According to r²SCAN+rVV10, MnSn₂SbS₅ (Cmc2₁, #36) has a nearest neighbours (Mn–S) of 2.29 Å, a nearest neighbours (Sn–S) of 2.52 Å and a nearest neighbours (Sb–S) of 2.55 Å.

At the DFT (PBEsol) level, Au₂HgSnS₃Te (Cm, #8) shows a volume of 25.6 Å³ per atom.

According to a dielectric-dependent hybrid + SOC, the β-Ga₂O₃/β-Al₁.₂₅In₀.₂₅Ga₀.₅O₃ heterojunction (substrate: β-Al₁.₂₅In₀.₅Ga₀.₂₅O₃(010)) (remark: this method failed a lab check: barrier for holes) has a hole barrier from the first layer into the second of 0.146 eV.

At the HSE06 with r²SCAN's spin-orbit shift level, WSi2N4 on GaTe shows a calculated lower sheet's gap of 2.11 eV and a calculated upper sheet's gap of 2.73 eV.

According to r2SCAN meta-GGA, KMoO₂F₃ (Imma, #74) has an energy above hull of 0.0 meV/atom, a cohesive energy of 4.78 eV/atom and a density of 3.33 g/cm³.

According to HISS, ScPtNiZn (F222) has a density of states within about 0.4 eV of the Fermi level of 0.287 states/eV per atom.

According to r2SCAN meta-GGA, ScPd7Te2 (I4/mmm) has a reflectance (450 nm) of 52 %, a reflectance (550 nm) of 58 %, a reflectance (633 nm) of 59 % and a reflectance (650 nm) of 59 %.

At the r²SCAN with HSE06 band edges level, the point defect N(O) in Pb₂B₂O₅ (P1, #1) (Wyck. 1a, frac. coords. 0.3 0.27 0.84, most defect-favoring growth limit) shows a formation energy with Fermi level in mid gap of 2.64 eV.